DFT results

According to DFT (LDA), neutral antisite Zn on the Sn sublattice in ScZnSn in No. 62 (24-atom cell, from the pure elements) (remark: doubtful: it includes the strain energy of another functional's geometry) has an energy of formation of 0.4 eV.
According to DFT (r2SCAN), YRhTe in No. 216 (temperature: 300) has a lattice thermal conductivity along the most conductive direction at room temperature (BTE, r2SCAN) of 7.24 W/m·K, a directionally averaged lattice thermal conductivity κ_l at room temperature for a monoisotopic composition (Peierls–Boltzmann equation, r2SCAN) of 7.35 W/m·K, a relative weight of four-phonon processes in the scattering of heat-conducting phonons at room temperature (r2SCAN Boltzmann transport) of 12.3 %, a MFP below which phonons contribute 50% of κ_lat at room temperature (r²SCAN, BTE) of 25.6 nm, a lattice thermal conductivity along the a axis at room temperature from the Boltzmann transport equation with r2SCAN of 7.24 W/m·K and a r2SCAN lattice thermal conductivity κ_L in the b direction at room temperature from the phonon Boltzmann equation of 7.24 W/m·K.
According to hybrid DFT (HSE06), SrNiRuGe2 in No. 119 (+3% biaxial strain in the (001) plane, other dimensions held) has a lowest zone-center optical phonon frequency (negative if imaginary) of 114.9 cm⁻¹.
At the r2SCAN + spin-orbit coupling level, holes in Ba3AlP3 in Cmce (remark: The undoped crystal's own electrons and holes change the coefficient by 10 μV/K or more up to 10¹⁸ per cm³ at 900 K, and the second set's often at heavier doping and lower temperature too. Those values hang on the gap, and on giving electrons and holes the same relaxation time. r2SCAN usually makes a gap too narrow. HSE06 gives these bands a gap of 1.31 eV) shows a thermoelectric power at 600 K and a carrier density of 1e+18 cm⁻³ of 674 uV/K, a thermoelectric power at 600 K and a carrier density of 1e+19 cm⁻³ of 476 uV/K, a thermoelectric power at 600 K and a carrier density of 1e+20 cm⁻³ of 281 uV/K and a thermoelectric power at 600 K and a carrier density of 1e+21 cm⁻³ of 109 uV/K.
According to DFT-PBEsol, the (110) facet of antiperovskite Cr3GaN (no spin) has a work function of 4.4 eV.
According to r2SCAN+rVV10, CuAl (11-2) with a PtSi (101) overlayer has a separation work of 2.60 J/m2, a d_min (film–substrate) of 2.35 Å and a CPD of 0.698 eV.
According to hybrid DFT (HSE06), TaTiSi in No. 139 (remark: without LO-TO splitting) has an ω_max(Γ) of 430 cm⁻¹.
According to DFT (r2SCAN), YPd2Pt in No. 123 has a mean Bader effective charge Q_B of Y of 1.76 e, a mean Bader effective charge Q_B of Pd of -0.45 e and a mean Bader effective charge Q_B of Pt of -0.87 e.
At the DFT (r2SCAN) level, the (010) facet of La8CoRuRh2 in No. 10 (outermost layer a half-occupied layer of La2Co, subsurface La2Rh) shows an outward relaxation of surface La atoms relative to the slab center of -0.34 Å and an outward relaxation of surface Co atoms relative to the slab center of -0.67 Å.
According to DFT-PBEsol, In3P2Sb in P-4m2 has a lowest zone-center optical phonon frequency (negative if imaginary) of 29.10 cm⁻¹.
At the hybrid DFT (HSE06) level, Ag2Au2SeS in No. 6 shows a computed band gap of 1.6 eV.
According to r2SCAN+rVV10, PtSe in No. 166 has an imaginary part of the interband dielectric function at 0.5 eV of 32, an imaginary part of the interband dielectric function at 0.75 eV of 17, an imaginary part of the interband dielectric function at 1 eV of 22, an imaginary part of the interband dielectric function at 1.25 eV of 24, an imaginary part of the interband dielectric function at 1.5 eV of 20 and an imaginary part of the interband dielectric function at 2 eV of 18.
At the DFT (r2SCAN) level, Mg2PdAuAl in No. 15 shows an average bond length from Pd to its 10 closest atoms of 2.770 Å and an average bond length from Au to its 10 closest atoms of 2.778 Å.
At the r2SCAN+rVV10 level, Ba3NBr3 in No. 12 (remark: has imaginary modes) shows a most negative phonon frequency of -17 cm⁻¹, a maximum phonon frequency of 516 cm⁻¹ and a maximum longitudinal phonon frequency at the Gamma point of 516 cm⁻¹.
At the r2SCAN+rVV10 level, RuOCl2 in No. 71 shows an O quadrupolar coupling constant C_Q (absolute value) of 1.86 MHz, a highest O NQR frequency of 0.559 MHz, a V_zz at the Cl nucleus of -20.0 ×10²¹ V/m², a chlorine electric field gradient (EFG) asymmetry parameter of 0.36, a Cl quadrupolar coupling constant C_Q (absolute value) of 39.5 MHz and a highest Cl NQR frequency of 20.2 MHz.
According to DFT (r2SCAN), ScZnIn in No. 186 has a product of resistivity and electron mean free path along the least favourable axis of 87.5 ×10⁻¹⁶ Ω m².
At the DFT (r2SCAN) level, the (001) surface of CaSnCl4 in C2/m shows a surface energy γ of 0.1 J/m2.
At the DFT (r2SCAN) level, Y5Ge2B8 in No. 127 shows a product of resistivity and electron mean free path along the least favourable axis of 31.3 ×10⁻¹⁶ Ω m².
According to r2SCAN+rVV10, NbSe2 in No. 194 (layer: kind 2 of 2) has an energy of exfoliation of 25.1 meV/Å², an exfoliation energy E_exf of 88 meV atom⁻¹, an ionisation energy I of the free-standing layer of 5.91 eV and a single-layer electron affinity of 5.53 eV.
At the DFT (r2SCAN) level, TaNb3Co4Si4 in P-43m shows a mean electronic dielectric constant ε_∞ of 19.71, a n_avg (long-wavelength limit, mean over directions) of 4.440 and a birefringence (n_e − n_o) of 0.000.
According to r2SCAN+U, Rb2NaNpF6 in C2/m has a net spin moment of 0.4 μB/atom.
At the DFT (r2SCAN) level, HfTi4In3 in P4/mmm shows a Hf 5d partial density of states at the Fermi level per eV per Hf atom of 0.73, a Ti 3d partial density of states at the Fermi level per eV per Ti atom of 0.84, an In 5s partial density of states at the Fermi level per eV per In atom of 0.011 and an In 5p partial density of states at the Fermi level per eV per In atom of 0.24.
At the r2SCAN+rVV10 level, a-Si56C31O6H7 (2.171 g/cc) (remark: a learned potential made the glass) shows a constant-volume specific heat (harmonic approximation, 500 K) of 0.992 J/g·K and a constant-volume specific heat (harmonic approximation, 600 K) of 1.05 J/g·K.
According to mBEEF, MoReS4 in No. 187 has a net spin moment of 0.1 μB/atom.
At the r2SCAN+U level, inverse spinel Co2TiO4 in No. 74 shows an average electron effective mass of 1.40 mₑ.
At the r2SCAN+rVV10 level, Sr4GaSb4 in No. 137 shows a density of states at the Fermi energy of 0.47 per eV per atom.
According to DFT (r2SCAN), CuBSeS in No. 24 has a G of 59.5 GPa, a Young's modulus of elasticity of 151 GPa, a Poisson's ratio of 0.27, a ρ of 4.99 g/cm^3, a bulk modulus of 108 GPa and a universal elastic anisotropy (A_U) of 0.57.
At the SOGGA level, neutral F at an interstitial site in Zr2TiS2Se4 in No. 156 (36-atom cell, from the pure elements) (remark: doubtful: it includes the strain energy of another functional's geometry) shows an energy of formation of -2.1 eV.
In the lab, Mn2O3 (phase not stated) shows a formation enthalpy of -228.4 kcal/mol (single crystal, 298 K). At the r2SCAN+U level, Mn2O3 in No. 2 shows a ΔH_f of -2.0 eV per atom.
According to r2SCAN+U+rVV10, KAg2MnBr6 in No. 1 has an average electron effective mass of 4.40 mₑ.
At the hybrid DFT (HSE06) level, K2TlUCl6 in C2/m shows a highest U on-site moment magnitude within atom-centered spheres of 2.72 μB.
According to hybrid DFT (HSE06), In3GaS4Te2 in No. 1 has an average electron effective mass of 0.24 mₑ.